r2SCAN-L predicts that neutral As on the P site (AsP) (site 2 of 3) in rhombohedral ordered InP0.375As0.625 [R3m] (48-atom host supercell) has a calculated occupied-unoccupied gap of 0.184 eV. HSE predicts that a Bi-on-Si substitution (BiSi) in tetragonal Ba2CuSi2O7 [P-421m] (1 of 8 replaced) has a calculated occupied-unoccupied gap of 2.026 eV, a net μ_spin per cell of 5 μ_B and a highest spin moment of any atom of 0.783 μ_B.